Calculated properties

Calculations on HgLi2Se4Si (space group I-42m) with DFT-HSE06 yield a cell volume (Z = 2) of 383.5 Å³. Calculations on Si3PH6 (space group I213) with DFT-r2SCAN yield a unit cell volume (80 atoms) of 3606 Å³. With DFT-r2SCAN, we obtain for Ti2WTc (space group Fm-3m) a unit-cell volume of 244.5 Å³ and a number of formula units Z of 4. Calculations on AlAsK2NaP (space group Ima2) with PET-OMat-S (machine-learned potential) yield a unit-cell volume (Z = 4) of 646.9 Å³. With DFT-r2SCAN, we obtain for Bi2O6Te (space group Cmce) a unit-cell volume of 482.6 Å³ and a number of formula units Z of 4. With r2SCAN+rVV10, we obtain for BeCaO4Si (space group I-4) a volume of the unit cell (Z = 2) of 164.5 Å³. Calculations on Ag2Al2Se3Te (space group Pm) with PET-MAD-S 1.6 (machine-learned potential) yield a conventional cell volume (8 atoms) of 212.2 Å³ and a volume per atom of 26.53 Å³. With DFT-r2SCAN, we obtain for La2NiZnO6 (space group R-3) a volume of the unit cell (hexagonal axes) of 345.8 Å³ and a number of formula units Z of 3. Calculations on CrHfCN (space group P21/c) with DFT-r2SCAN yield a volume of the conventional unit cell (Z = 4) of 173.4 Å³. With DFT-PBEsol, we obtain for GeSn5 (space group P3m1) a unit cell volume (Z = 1) of 195.7 Å³. With DFT-PBEsol, we obtain for Cs2Ge4O15Rb2Ta2 (space group C2) a unit cell volume (50 atoms) of 860.5 Å³. Calculations on Sr2RuN2 (strontium ruthenium nitride) (space group I4/mmm) with DFT-r2SCAN yield a volume of the conventional unit cell of 192.3 Å³ and a number of formula units Z of 2.